Simulation summary

Q: What does r2SCAN with HSE06 band edges give for a Mg antisite on the Si site (MgSi) in wadsleyite (Mg₂SiO₄) (space group Imma, orthorhombic) (under the most favorable growth conditions for the defect) (remark: further charges may be stable)?
A: The defect formation energy at mid-gap is 1.29 eV.

Task: estimate the r²SCAN result for monoclinic YS₂ (space group P2₁/c, monoclinic) (evaluated at temperature T = 300 K).
Answer: frequency below which phonons contribute 50% of κ_L in 100 nm grains 82 cm^-1 and frequency below which phonons contribute 90% of κ_L in 100 nm grains 178 cm^-1

Q: What does r²SCAN give for YCr4C4 (space group I4/m)?
A: The maximum magnetic moment on an individual atom is 0.86 Bohr magnetons, the net magnetization is 0.43 T, the unsigned degree of spin polarisation at E_F is 40 % and the ferromagnetic stabilization energy relative to the lowest competing magnetic order is 14 meV per magnetic atom.

Task: estimate the r²SCAN result for orthorhombic V₄GaC₂ (space group Cmcm, orthorhombic).
Answer: single-crystal elastic constant C44 93.2 GPa, single-crystal elastic constant C55 160 GPa and single-crystal elastic constant C66 194 GPa

Q: What does HSE06 + SOC give for electron transport in rhombohedral Cs₆OCl₄ (space group R-3c, rhombohedral)?
A: The thermoelectric power at 900 K and a carrier density of 1e+18 cm⁻³ is -524 μV/K, the thermoelectric power at 900 K and a carrier density of 1e+19 cm⁻³ is -328 μV/K and the thermoelectric power at 900 K and a carrier density of 1e+20 cm⁻³ is -149 μV/K.

Task: estimate the r2SCAN+rVV10 result for a film of Bi₄Se₃(0001) (R-3m) on Y₆WO₁₂(10-11) (R-3).
Answer: d_min (film–substrate) 2.38 Å and interface dipole 0.529 eV

Q: What does HSE give for cubic Pd₆Ag₂B(111) (space group Fm-3m, cubic) (18.5-Å-thick slab) (remark: doubtful: it includes the strain energy of another functional's geometry)?
A: The γ_surf is 1.1 J m-2.

Q: What does r2SCAN+rVV10 give for tetragonal SrAg₆Ga₂ (space group P4/mmm, tetragonal)?
A: The elongation of the crystal's equilibrium form is 1.01, the flatness of the Wulff polyhedron is 1, the Wulff area fraction of the main facet family is 31 %, the area-averaged γ of the equilibrium crystal shape (ECS) is 1.119 J m-2, the formation energy ΔE_f for a 5 nm crystallite is 0.000 eV per atom and the sphericity of the Wulff shape is 0.97.

Q: What does r²SCAN give for orthorhombic Sc₂Ni₃Si₄ (space group Cmce, orthorhombic)?
A: The color coordinate L* is 76, the a* (CIELAB colour) is 2, the b* (CIELAB color) is 4 and the chroma in the CIE L*a*b* colour space is 5.

Q: What does r²SCAN give for tetragonal CsCo₂Se₂ (space group I4/mmm, tetragonal)?
A: The Co–Se nearest-neighbor distance is 2.45 Å and the Cs–Se nearest-neighbor distance is 3.63 Å.

Q: What does r²SCAN give for orthorhombic NiCu₃(001) (space group Cmmm, orthorhombic) (terminated by half a layer of NiCu, with 2 Cu beneath)?
A: The electron work function is 4.5 eV.

Q: What does r²SCAN give for Ca5Ag5Zn2 (space group C2/m)?
A: The reflectivity at 450 nm is 67 %, the reflectivity at 550 nm is 71 %, the reflectivity at 633 nm is 74 % and the reflectivity at 650 nm is 73 %.

Task: estimate the r2SCAN+rVV10 result for monoclinic K₃Ba₂NpSe₆ (space group C2/m, monoclinic).
Answer: magnitude of m_s(Np) with SOC 2.42 Bohr magnetons

Task: estimate the r²SCAN result for Ca5PuN4 (space group C2/m).
Answer: energy above hull (E_hull) 46 meV/atom, cohesive energy of the solid 4.35 eV per atom, density 4.35 g/cm³ and formation energy per atom including spin-orbit coupling -1.069 eV per atom

Q: What does rev-vdW-DF2 give for hexagonal WO₂ (space group P6₃/mmc, hexagonal)?
A: The calculated minimum vertical gap between the valence and conduction bands is 1.56 eV and the calculated SOC-corrected band gap is 1.04 eV.

Q: What does r2SCAN+rVV10 give for rhombohedral Mn₃CrS₈ (space group R-3m, rhombohedral)?
A: The modulus of rigidity (G) is 18.5 GPa, the Young's modulus (Y) is 47.4 GPa, the Poisson's ratio (μ) is 0.28, the density is 3.58 g/cm³, the bulk modulus is 27.8 GPa and the universal elastic anisotropy (A_U) is 5.4.

Q: What does r²SCAN give for Sr2CuP2 (space group C2/m)?
A: The real part ε_1 of the complex permittivity for 633 nm light is 13 and the ε_2 at 633 nm is 8.1.

Task: estimate the r2SCAN with HSE06 band edges result for I on Se's site in FeSbSe (space group P21/c).
Answer: emission FWHM at 300 K for hole capture in charge state 0 0.20 eV

Q: What does r2SCAN+rVV10 give for the Cu(001)–diamond-structured C(111) interface?
A: The interface distance d_int is 1.95 Å.

Q: What does r²SCAN give for monoclinic NiPtSn (space group P2₁/m, monoclinic)?
A: The Ni 3d PDOS per atom integrated over occupied states is 8.9, the DOS-weighted average of E − E_F over occupied Ni 3d states is -1.66 eV, the Pt 5d PDOS per atom integrated over occupied states is 9.1, the DOS-weighted average of E − E_F over occupied Pt 5d states is -3.48 eV, the Sn 5s PDOS per atom integrated over occupied states is 1.4 and the DOS-weighted average of E − E_F over occupied Sn 5s states is -8.35 eV.

Task: estimate the r2SCAN with HSE06 band edges result for HfPt₃/GaAs(100) (remark: this method failed its lab check).
Answer: Schottky barrier to the conduction band 0.65 eV and Schottky barrier to the valence band 0.57 eV

Q: What does r²SCAN give for orthorhombic FeCoB₂ (space group Pmc2₁, orthorhombic)?
A: The density is 7.27 g/cm³, the formation energy with respect to competing phases is 41 meV/atom, the cohesive energy of the solid is 5.66 eV per atom and the N(E_F) is 0.32 per eV per atom.

Task: estimate the r²SCAN result for tetragonal CaSc₂GaO (space group P4/mmm, tetragonal).
Answer: Sc quadrupolar coupling magnitude 17.9 MHz, highest zero-field quadrupole resonance frequency of the Sc nuclei 3.54 MHz, principal component of the electric field gradient at the gallium site 1.84 ×10²¹ V/m², EFG asymmetry parameter η at the Ga site 0.00, Ga quadrupolar coupling magnitude 7.61 MHz and highest zero-field quadrupole resonance frequency of the Ga nuclei 3.80 MHz

Q: What does r²SCAN give for orthorhombic RuSi₂(001) (space group Cmce, orthorhombic) (terminated by 2 Si, with 2 Ru beneath, from the bulk band edges)?
A: The surface ionization potential is 4.6 eV.